Mg3SeS2 (space group #9) by HSE → magnetic moment 0.00 μB/atom
La2W4SiGe3C2 (space group #107) by GGA-PBEsol → volume 16.5 Å³/atom
Pt4AgAu (space group #156) by r²SCAN → bulk modulus 212 GPa
CdPtF6 (space group R-3), electrons by HSE06 with spin–orbit coupling → highest power factor over relaxation time (300 K) 19 ×10¹⁰ W/(m K² s), highest power factor over relaxation time (600 K) 36 ×10¹⁰ W/(m K² s), highest power factor over relaxation time (900 K) 42 ×10¹⁰ W/(m K² s)
F-43m InAs(110) on P6/mmm Li3N(10-10) by r²SCAN+rVV10 with HSE06 band edges → valence offset (film less substrate) -0.324 eV, conduction offset (film less substrate) -2.04 eV
B2 ScRu(111) surface, terminated by half a layer of Ru, with Sc beneath by r²SCAN → surface energy 2.15 J/m2
TaRuAs (space group #216) by r²SCAN → powder d 28.1 pm/V, largest d with pump and harmonic polarised alike 38.4 pm/V, refractive index 4.239, Miller ratio 0.006 pm/V
TiVRu2 (space group #123) by PET-OMAD-S (machine-learned potential) → bulk modulus 230 GPa
yttrium tetraboride (space group #127), at a temperature of 300 K by r²SCAN → median free path (heat carriers) 390 nm, median speed (heat carriers) 5.0 km/s, median lifetime (heat carriers) 80 ps
La2Ru2Zn15 (space group #166) by r²SCAN → states at the Fermi level per eV per atom of its element (La 5d) 0.50, states at the Fermi level per eV per atom of its element (La 4f) 0.065, states at the Fermi level per eV per atom of its element (Ru 4d) 0.80, states at the Fermi level per eV per atom of its element (Zn 3d) 0.007
PtSi on c-BN(001) by r²SCAN → interface energy 3.63 J/m²
Ac6NpO12 (space group #148) by r²SCAN+U → energy above hull 0.0 meV/atom, density 8.58 g/cm³